Calculated properties

* V3WCr (C2/m): r²SCAN absorption of a small sphere in water (400 to 700 nm) 10 μm²/μm³, absorption of a small sphere in water (700 to 1350 nm) 4.6 μm²/μm³
* NiMgSi2O6 (C2/c, monoclinic): r²SCAN+U bulk modulus 134 GPa
* GaAl3Mg2O8 (R-3m, rhombohedral): GGA-PBEsol shear modulus (Hill average) 92.46 GPa, Young's modulus (Hill average) 237.9 GPa, highest zone-centre vibration of the computed cell 723.7 cm⁻¹, energy of mixing from MgAl2O4 and MgGa2O4 in the Fd-3m structure 5.173 meV/atom, Poisson's ratio (Hill average) 0.287, longitudinal speed of sound in a polycrystal 8.811 km/s
* MnMgAg2O4 (P2/m, monoclinic): r²SCAN+U mean on site force constant (Ag) 144 N/m, mean on site force constant (Mg) 195 N/m, mean on site force constant (Mn) 417 N/m, mean on site force constant (O) 221 N/m
* NbHf3CN3 (P3m1, trigonal): GGA-PBEsol lowest optical phonon at the zone centre (negative if imaginary) 89.26 cm⁻¹, resistivity from phonons at 300 K (in the basal plane) 56.57 μΩ cm, resistivity from phonons at 300 K (along c) 23.85 μΩ cm, electron-phonon coupling constant λ 0.352, electrons' mean free path at 300 K 6.669 nm
* Ga5ScLa4 (P4/mmm, tetragonal): r²SCAN field gradient Vzz (Sc) 1.56 ×10²¹ V/m², field gradient's asymmetry (Sc) 0.00, quadrupole coupling size (Sc) 8.29 MHz, highest NQR line (Sc) 1.78 MHz
* CsBiTe2 (R3m): rMS-RPBEl volume 42.9 Å³ per atom
* Fr2NaPuI6 (Fm-3m): r²SCAN+rVV10 net magnetic moment 0.00 μB per atom
* amorphous Si75Ca25 oxide: r²SCAN+rVV10 (remark: a learned potential made the glass) electronic dielectric constant 2.42, static dielectric constant 6.03
* Co2YB6 (Immm, orthorhombic): r²SCAN bulk modulus 241 GPa
* Li2Au2La (I4/mmm, tetragonal): HSE lowest optical phonon at the zone centre (negative if imaginary) 64.33 cm⁻¹
* Tc2VO9 (Cmc21, orthorhombic): r²SCAN+rVV10 volume 14.7 Å³ per atom
* CsRb2CdF5 (Immm): LDA formation energy -2.72 eV per atom
* Mg3Ni3MnO8 (R-3m): r²SCAN+U hole mass (in the ab plane) 2.0 m_e
* Ca4GeSe5 (I4, tetragonal), temperature: 300 K: r²SCAN+rVV10 frequency below which heat is carried (50%) 47 cm-1, frequency below which heat is carried (90%) 152 cm-1
* Zn3Au4Nb (P4/mmm, tetragonal): r²SCAN interband ε2 (3 eV) 13, interband ε2 (5 eV) 5.2
* TiCaF6 (Fm-3m, cubic), under biaxial strain of -1% in the (001) plane: r²SCAN energy relative to the unstrained cell 2.739 meV/atom, mean in-plane stress, positive in tension -1.968 GPa
* Cu5Ni5Ca2 (Pmmm, orthorhombic): r²SCAN net magnetic moment 0.00 μB per atom
* Ga4Co4La3 (I-43m, cubic): r²SCAN log moment slope with log volume 2.93, hydrostatic bulk modulus 77.9 GPa
* AuIr3La2As4 (P-4m2, tetragonal): r²SCAN electrons per atom (filled shells, Au 5d) 9.4, band centre from the Fermi level (filled shells, Au 5d) -5.34 eV, electrons per atom (filled shells, As 4s) 1.6, band centre from the Fermi level (filled shells, As 4s) -12.06 eV, electrons per atom (filled shells, As 4p) 3.5, band centre from the Fermi level (filled shells, As 4p) -4.56 eV
* CdPd7 (Fm-3m, cubic), uniaxial strain ε = -2.4% along [110]: GGA-PBEsol (remark: without LO-TO splitting) highest zone-center phonon frequency 240 cm⁻¹
* beta1-ThK2F6: r²SCAN energy above hull 0.0 meV/atom, cohesive energy 5.33 eV/atom, density 4.95 g/cm³, formation energy with spin-orbit coupling -3.894 eV/atom [measured: density 4910 kg/m³, or 4.91 g/cm³ (hexagonal)]
* MgZnIn (P-6m2), (11-20) surface, 9.3 Å film: LDA (remark: doubtful) density of states within about 0.2 eV of the Fermi level 0.470 states/eV per atom
* Ni2Tl2RbF7 (I4/mmm, tetragonal): r²SCAN+U shifted to the HSE06 gap refractive index at long wavelengths 1.76, electronic permittivity 3.11, refractive index at 589 nm 1.80, birefringence at long wavelengths 0.012, birefringence at 589 nm 0.015, Abbe number 32